Simulation summary

Q: What does DFT-PBEsol give for Ti<sub>2</sub>InN MAX phase?
A: The volume is 14 A^3/atom.

Task: estimate the DFT-r2SCAN result for KNaB<sub>2</sub>O<sub>4</sub> in R32.
Answer: mass density 2.42 g/cc, E<sub>compound</sub> − E<sub>competing</sub> phases 31 meV/atom and cohesive energy 5.63 eV atom⁻¹

Task: estimate the DFT-r2SCAN result for ZrNiGe in Pnma.
Answer: net magnetization 0.0 Bohr magnetons per atom

Q: What does DFT-r2SCAN give for Sr<sub>4</sub>Cd<sub>3</sub>Si<sub>5</sub> in P-6m2?
A: The B<sub>0</sub> is 49 GPa.